First-principles data

## BaGe2B6 in R3m, (0001) surface
r2SCAN results
remark: may be polar
surface energy σ: 0.98 J/m²

## PdCuAuIn in F-43m
r2SCAN results
mean Pd Bader volume: 16.6 Å3
mean Cu Bader volume: 12.6 Å3
mean Au Bader volume: 19.4 Å3
mean In Bader volume: 15.7 Å3

## Sr$_{2}$Pt$_{4}$Si$_{2}$As in I-4m2
r2SCAN results
hyperbolic spectral bandwidth Δ(ħω): 0.00 eV
mean interband ε″ (800–2500 nm): 33

## LiI$_{2}$Br in P1
r2SCAN+rVV10 results
calculated smallest valence-to-conduction band separation at the same k-point: 1.28 eV
calculated electronic band gap E$_{g}$ with SOC included: 1.21 eV

## CsMnFeO$_{6}$ in P312
HSE06 results
calculated energy band gap: 0.57 eV

## YAgCr$_{2}$O$_{8}$ in I-4m2
r2SCAN results
mean Ag Bader volume: 15.7 Å3
mean Y Bader volume: 12.3 Å3
mean Cr Bader volume: 7.0 Å3
mean O Bader volume: 14.8 Å3

## Sn$_{3}$Se$_{5}$ in C2/m
r2SCAN+rVV10 results
mean atomic volume: 27.0 Å³/atom

## amorphous Fe54Co23P23
r2SCAN results
remark: a learned potential made the glass
ρ: 7.32 g/cm3

## Ti$_{6}$IrNi in Pm-3
r2SCAN results
DOS near E$_{F}$ (about ±0.2 eV): 1.248 states/eV per atom

## HfTi$_{2}$Al$_{5}$ in I4/mmm
r2SCAN results
mean Hf Bader volume: 17.1 Å3
mean Ti Bader volume: 12.9 Å3
mean Al Bader volume: 17.7 Å3

## Ca$_{2}$SnO$_{2}$S$_{2}$ in C2/m
r2SCAN results
G-modulus: 26.8 GPa
Young's modulus E: 70.8 GPa
Poisson's coefficient ν: 0.32
mass density: 3.86 g/cm3
modulus of hydrostatic compression: 64.5 GPa
universal anisotropy index (5G_V/G$_{R}$ + K$_{V}$/K$_{R}$ − 6): 2.3

## ε-Ag3Sn in Pmmn, dilute Ga solute
r2SCAN results
remark: it replaces Sn; with a chemical potential of 0.0 eV for the replaced atom
E$_{sol}$ relative to the pure solute element: 0.05 eV